formula & space group & system & measured & theory & remark & result \\
\hline
Ge1 Sn1 Y2 & C2/m & 4 + 4 superlattice & - & PET-MAD-S 1.6 (machine-learned potential) & - & V/N 25.3 Å^3/atom \\
Al3 Co3 Si4 & Im$\bar{3}$m & - & - & r²SCAN & - & unscreened plasma energy of the conduction electrons 3.42 eV; lowest volume plasmon energy E$_p$ 20.37 eV; solar absorptance at zero transmittance 48 %; daylight transmission at 10 nm thickness 31 %; mean interband ε″ (800–2500 nm) 35 \\
Ag3 Al2 F9 & R$\bar{3}$c & - & - & r²SCAN & - & E$_{form}$ -2.64 eV per atom \\
γ-calcium sulphate & P6$_2$22 & - & - & r²SCAN & - & average QTAIM charge of Ca 1.70 e; average QTAIM charge of S 4.10 e; average QTAIM charge of O -1.45 e \\
C1 Ge1 O7 Y2 & P$\bar{1}$ & - & - & r²SCAN & - & electron effective mass along a direction 14° from [11$\bar{1}$] 0.55 mₑ; effective mass of electrons (18° from the normal to the a–c plane) 0.69 mₑ; electron effective mass along a direction 17° from [101] 0.86 mₑ \\
B1 Co2 P1 Y1 & I4mm & - & - & r²SCAN & - & shortest Co–B bond length 2.02 Å; shortest Co–P bond length 2.19 Å; shortest Y–P bond length 2.88 Å \\
Mn1 Si2 Ta1 Y2 & P$\bar{4}$m2 & - & - & r²SCAN & - & principal EFG component V$_{zz}$ at the Y site -1.78 ×10²¹ V/m²; Y quadrupolar asymmetry parameter η$_Q$ 0.87; principal EFG component V$_{zz}$ at the Ta site -6.26 ×10²¹ V/m²; Ta quadrupolar asymmetry parameter η$_Q$ 0.00; Ta quadrupolar coupling magnitude 480 MHz; highest-frequency Ta NQR line 103 MHz \\
Co1 Ge4 La2 Pt1 & Amm2 & - & - & PBEsol+DMFT & - & calculated band gap 0.00 eV \\
Mg4 O5 V1 & I4/m & double counting: following, bands: r2scan, kelvin: 600 & - & r²SCAN+DMFT at 600 K & - & proportion of states on the magnetic ions at the poorer edge of the DMFT band gap, defined as 0 if the gap is absent or set by a broad band 0.00 % \\
B2 Cu2 S3 Se1 & C2 & S monovacancy, site 4c at 0.25 0.77 0.31, in the growth that favours it most & - & r²SCAN with HSE06 band edges & further charges may be stable & formation energy at the VBM for charge state +2 1.43 eV; formation energy at the VBM for charge state +1 2.37 eV; formation energy at the VBM for charge state 0 2.34 eV; formation energy at the VBM for charge state -1 3.93 eV; formation energy at the VBM for charge state -2 5.87 eV \\
Ba1 Ga1 Pt3 Si1 & Cmcm & - & - & r²SCAN & - & volume-normalized absorption cross section of a small nanosphere in water (400–700 nm) 19 μm²/μm³; volume-normalized absorption cross section of a small nanosphere in water (700–1350 nm) 7.6 μm²/μm³ \\
Mg1 Se2 & R$\bar{3}$m & +2.4% biaxial strain in the (0001) plane & - & HSE & - & frequency of the lowest Γ-point optical mode (negative values denote imaginary frequencies) 93.20 cm^-1 \\
C$_{18}$H$_{14}$N$_4$O$_6$Zn & P$\bar{1}$ & - & - & r²SCAN+rVV10 shifted to the HSE06 gap & - & calculated absorption threshold measured from the band-gap energy 0.13 eV; direct absorption onset at α = 10 μm⁻¹ 2.57 eV; direct contribution to the absorption coefficient at 589 nm 0.00 per μm; ideal PCE at 0.5 μm absorber thickness (direct transitions only) 16.8 % \\
LaFe4Al8 & I4/mmm & - & a = 8.82 Å (ThMn12 type, X-ray diffraction) & GGA-PBEsol & - & lattice constant a 8.752 Å; length of lattice vector c 4.992 Å; ρ 5.021 g/cc; avg. NN distance r$_{NN}$ 2.592 Å; shortest La nearest-neighbour distance 3.003 Å; maximum distance from La to its first-shell neighbors 3.336 Å \\
MgPd(110)/Zr$_2$Ni(211) junction & - & - & - & r²SCAN+rVV10 & - & interface separation energy 2.97 J/m^2; shortest interatomic distance across the interface 2.53 Å; contact potential 0.17 eV \\
Mo1 W3 & Immm & - & - & r²SCAN & - & calculated SOC-corrected band gap 0.00 eV \\
MgY2SiO6 & R-3 & - & - & LDA & - & conduction-band effective mass 1.27 mₑ \\
2H-VS2 & P63/mmc & - & - & r²SCAN + spin-orbit coupling & - & magnetocrystalline anisotropy energy per unit volume -0.40 MJ/m³; E$_{MCA}$ -0.13 meV per magnetic atom \\
Ga2Al2As3Bi & R3m & - & - & SCAN & - & calculated band gap 0.00 eV \\
beta-ethanedioic acid & - & at 2 GPa & - & HSE06+D3(BJ) & without LO-TO splitting & top zone-centre optical mode 2960 cm^-1 \\
C$_{14}$H$_{21}$N$_3$OS & P$\bar{1}$ & - & - & r²SCAN+rVV10 & - & N 2p orbital occupancy per atom 3.7; DOS-weighted average of E − E$_{VBM}$ over occupied N 2p states -5.92 eV; S 3p orbital occupancy per atom 4.4; DOS-weighted average of E − E$_{VBM}$ over occupied S 3p states -1.07 eV \\
RaYAuSe3 & Cmcm & - & - & r²SCAN+rVV10 & - & Ra quadrupolar asymmetry parameter η$_Q$ 0.94; principal EFG component V$_{zz}$ at the Y site 2.72 ×10²¹ V/m²; Y quadrupolar asymmetry parameter η$_Q$ 0.51 \\
Au1 Ta2 Zn1 & Cmm2 & - & - & r²SCAN & - & plasma energy 5.34 eV; Fermi velocity v$_F$ (rms) 5.56 ×10⁵ m/s; bulk resistivity × electron mean free path 10.8 ×10⁻¹⁶ Ω m²; smallest intraband plasma frequency 4.46 eV; ħω_p (max) 5.77 eV; resistivity scaling figure of merit ρλ for the best axis 8.87 ×10⁻¹⁶ Ω m² \\
O8 S2 Si1 & C2/m & - & - & r²SCAN+rVV10 & - & calculated band gap 6.11 eV \\
Ba2 Bi2 Ca2 O1 & I4/mmm & (100) facet, outermost layer Ba2 Bi2 Ca2 O1, subsurface Ba2 Bi2 Ca2 O1 & - & r²SCAN+rVV10 & - & electron work function 3.02 eV \\
Ba3 Br1 In1 Se4 & I4/mcm & Mg substituting for In & - & DD-RSH-CAM & - & transition level (-1/+1) above E$_v$ 1.12 eV; transition level (-1/+1) below E$_c$ 2.61 eV \\
Sb3 Sc3 Te1 Y1 & Immm & Immm order with 50% unlike pairs & - & GGA-PBEsol & - & E$_{form}$ -1.08 eV per atom \\
amorphous Ge-S-Se-Te (29 at.% S, 19 at.% Se and 12 at.% Te, balance Ge) & - & - & - & r²SCAN+rVV10 & a learned potential made the glass & mass density 4.073 g/cc; E 23.433 GPa; mean coordination 2.780; average distance between bonded atoms 2.397 Å; formation energy per atom -0.164 eV per atom \\
Mg3 Mo1 O6 & R3 & - & - & r²SCAN & - & elastic stiffness constant C$_{11}$ 280 GPa; elastic stiffness constant C$_{12}$ 110 GPa; elastic stiffness constant C$_{13}$ 79.8 GPa; elastic stiffness constant C$_{33}$ 258 GPa; elastic stiffness constant C$_{44}$ 70.5 GPa; elastic stiffness constant C$_{14}$ 16.4 GPa \\
B6 Rh1 Sc2 & Pbam & (041) facet, outermost layer B, subsurface RhB$_2$ & - & r²SCAN & - & mean of the two principal surface stresses (tension positive) 2.6 N/m \\
TiVCr & Imma & - & - & r²SCAN & - & calculated band gap 0.00 eV \\
K2PuCl6 & P-1 & - & - & r²SCAN+rVV10 & - & calculated direct gap E$_g$^dir 1.24 eV; calculated SOC-corrected band gap 1.19 eV \\